First-principles data

TeSnO4 [P2_13, #198]; DFT-PBEsol; volume of the unit cell 404.8 Å³; number of formula units Z 4